Calculated properties

crystal	case	theory	remark	result
a-O-Sc (40 at.% Sc, balance O)	point defect Ag$_\text{i}$, site-averaged	hybrid DFT (HSE06)	this method missed its lab check; a learned potential made the glass	vertical CTL (+3 → +2) vs. VBM 2.54 eV; vertical defect level below E$_c$, charge state +3 to +2 2.98 eV; vertical CTL (+2 → +1) vs. VBM 2.41 eV; vertical defect level below E$_c$, charge state +2 to +1 3.07 eV; vertical CTL (+1 → +2) vs. VBM -0.09 eV; vertical defect level below E$_c$, charge state +1 to +2 5.61 eV
P in place of Si at the interface of NiSi2(001) on Si(001)	0.84×10¹⁴ per cm²	DFT (r2SCAN)	an idealized interface; this method failed its lab check	dopant segregation energy (interface minus Si bulk) -0.33 eV; bulk-to-interface segregation energy ΔE$_{seg}$ (NiSi$_2$ bulk reference) -0.66 eV